MgTi4Co5 in R-3m by r2SCAN meta-GGA → shear modulus 90.9 GPa, Young's modulus 227 GPa
Hf4GaC2 in Cmcm, #63 by r²SCAN, from the optical spectrum → plasma energy of the free electrons 3.69 eV
FeCo4Ni7 in P-1, #2 by r2SCAN meta-GGA → largest atomic moment 3.06 μB, magnetisation 1.39 T, size of the spin polarisation at Fermi level 66 %, lead of parallel spins over the best other order 78 meV per magnetic atom
Hf2N2S in P-3m1, #164, temp. 600 K by r2SCAN meta-GGA → lattice thermal conductivity (a) 7.7 W/(m K), lattice thermal conductivity (b) 7.7 W/(m K), lattice thermal conductivity (c) 4.0 W/(m K)